First-principles data

| Crystal | Space group | Functional | Result |
|---|---|---|---|
| Cr1 Pd12 Ti3 | P4/mmm | r2SCAN meta-GGA | avg. Bader charge (Ti) 1.59 e; avg. Bader charge (Cr) 0.96 e; avg. Bader charge (Pd) -0.48 e |
| Ir1 La4 S1 Te2 | P2/m | r2SCAN+rVV10 | avg. Bader charge (La) 1.55 e; avg. Bader charge (Ir) -2.10 e; avg. Bader charge (Te) -1.30 e; avg. Bader charge (S) -1.49 e |
| Al5 Au13 | C2/m | r2SCAN meta-GGA | avg. Bader charge (Au) -0.75 e; avg. Bader charge (Al) 1.94 e |
| rozenite (FeSO4·4H2O) | - | r2SCAN+U+rVV10 | avg. Bader charge (Fe) 1.57 e; avg. Bader charge (H) 0.64 e; avg. Bader charge (S) 4.07 e; avg. Bader charge (O) -1.34 e |
| Fe1 O5 P1 Zn1 | Cc | r2SCAN+U | avg. Bader charge (Zn) 1.39 e; avg. Bader charge (Fe) 2.02 e; avg. Bader charge (P) 3.87 e; avg. Bader charge (O) -1.45 e |
| Hg1 In1 Pu1 Sb1 | Pmmm | r2SCAN+rVV10 | avg. Bader charge (Pu) 1.23 e; avg. Bader charge (Hg) -0.56 e; avg. Bader charge (In) 0.08 e; avg. Bader charge (Sb) -0.75 e |
| Mg3Pt3In2 | P63/mcm | r2SCAN meta-GGA | avg. Bader charge (Mg) 1.58 e; avg. Bader charge (Pt) -1.99 e; avg. Bader charge (In) 0.62 e |
| TiNbRu2 | P4/mmm | r2SCAN meta-GGA | avg. Bader charge (Ti) 1.45 e; avg. Bader charge (Nb) 1.09 e; avg. Bader charge (Ru) -1.27 e |
| Bi3 Se8 Tl3 Zr1 | R-3m | r2SCAN+rVV10 | avg. Bader charge (Tl) 0.58 e; avg. Bader charge (Bi) 1.17 e; avg. Bader charge (Zr) 2.05 e; avg. Bader charge (Se) -0.91 e |
| Cr1 O8 P2 Sr1 | P-1 | r2SCAN+U | avg. Bader charge (Sr) 1.71 e; avg. Bader charge (Cr) 2.09 e; avg. Bader charge (P) 3.86 e; avg. Bader charge (O) -1.44 e |
| CaIr2ZnSi | P4/nmm | r2SCAN meta-GGA | avg. Bader charge (Ca) 1.44 e; avg. Bader charge (Ir) -1.60 e; avg. Bader charge (Zn) 0.27 e; avg. Bader charge (Si) 1.49 e |
| Ac1 Li1 O1 S1 | P4/nmm | r2SCAN meta-GGA | avg. Bader charge (Li) 0.87 e; avg. Bader charge (Ac) 2.19 e; avg. Bader charge (O) -1.44 e; avg. Bader charge (S) -1.63 e |
| La1 O12 W4 | Im-3m | r2SCAN+U | avg. Bader charge (La) 2.16 e; avg. Bader charge (W) 3.02 e; avg. Bader charge (O) -1.19 e |
| Ba1 Bi2 Sn4 | C2/m | r2SCAN+rVV10 | avg. Bader charge (Ba) 1.17 e; avg. Bader charge (Sn) -0.11 e; avg. Bader charge (Bi) -0.36 e |
| Cu2FeO2(BO3) | P21/c | r2SCAN+U | avg. Bader charge (Cu) 1.23 e; avg. Bader charge (Fe) 1.95 e; avg. Bader charge (B) 2.41 e; avg. Bader charge (O) -1.37 e |
| Eu5 H1 Sn3 | I4/mcm | r2SCAN meta-GGA | avg. Bader charge (Eu) 1.24 e; avg. Bader charge (Sn) -1.80 e; avg. Bader charge (H) -0.78 e |
| SrCa7Mn6Fe2O24 | Amm2 | r2SCAN+U | avg. Bader charge (Sr) 1.60 e; avg. Bader charge (Ca) 1.61 e; avg. Bader charge (Mn) 2.01 e; avg. Bader charge (Fe) 1.98 e; avg. Bader charge (O) -1.20 e |
| Hf1 Mn8 Zr3 | R3m | r2SCAN meta-GGA | avg. Bader charge (Hf) 1.11 e; avg. Bader charge (Zr) 1.17 e; avg. Bader charge (Mn) -0.58 e |
| Ir4 Ni1 Rh4 | I4/mmm | r2SCAN meta-GGA | avg. Bader charge (Ni) 0.30 e; avg. Bader charge (Rh) 0.04 e; avg. Bader charge (Ir) -0.12 e |
| As1 Cl4 Tl1 | P21/c | r2SCAN+rVV10 | avg. Bader charge (Tl) 0.76 e; avg. Bader charge (As) 1.37 e; avg. Bader charge (Cl) -0.53 e |
| Cs2Hg2SnI4 | I4/mmm | r2SCAN+rVV10 | avg. Bader charge (Cs) 0.82 e; avg. Bader charge (Hg) 0.01 e; avg. Bader charge (Sn) 0.88 e; avg. Bader charge (I) -0.63 e |
| BaSrCa3 | Cmcm | r2SCAN meta-GGA | avg. Bader charge (Ba) 0.54 e; avg. Bader charge (Sr) 0.54 e; avg. Bader charge (Ca) -0.36 e |
| Cl8 H2 K1 Nb1 | P-1 | r2SCAN+rVV10 | avg. Bader charge (K) 0.88 e; avg. Bader charge (Nb) 2.47 e; avg. Bader charge (H) 0.36 e; avg. Bader charge (Cl) -0.51 e |
| Ag3 Sn1 | I4/mmm | r2SCAN meta-GGA | avg. Bader charge (Ag) -0.08 e; avg. Bader charge (Sn) 0.24 e |